[DFT (PBEsol)] ScInGaAlAs4 (space group Pm, #6): unit cell volume (8 atoms) = 202.9 Å³
[r2SCAN meta-GGA] yttrium manganese carbide YMnC (space group P4_2/mmc, #131) (remark: not the ground state): cell volume V = 99.31 Å³, number of formula units Z = 2, volume per atom = 16.55 Å³
[MACE-MPA-0 (machine-learned potential)] Pd2GeSi (space group Pmn2_1, #31): unit cell volume = 124.2 Å³, number of formula units Z = 2
[r²SCAN+U+rVV10] rhombohedral copper(I) ferrite: unit cell volume (hexagonal axes, 12 atoms) = 135.7 Å³
[HSE06 hybrid DFT] TaAg2Cu3 intermetallic (space group P4mm, #99): unit cell volume (Z = 1) = 89.06 Å³, volume per atom = 14.84 Å³
[HSE06 hybrid DFT] copper beryllium phosphide CuBeP (space group F-43m, #216): conventional cell volume (Z = 4) = 153.0 Å³
[MACE-MPA-0 (machine-learned potential)] strontium zirconium trioxide (SrZrO3) (space group P4mm, #99): volume of the unit cell (5 atoms) = 74.53 Å³
[DFT (PBEsol)] cubic caesium lead chloride: volume of the unit cell = 176.8 Å³, number of formula units Z = 1